Computed values

According to DD-r²SCANH, monoclinic LuFCl₂ (space group C2/c, no. 15) has a calculated VBM–CBM gap of 7.97 eV.
According to r²SCAN+rVV10, monoclinic CrTaTe₄ (space group C2/m, no. 12) has an average Bader volume of Cr of 11.9 Å3, an average Bader volume of Ta of 15.6 Å3 and an average Bader volume of Te of 34.7 Å3.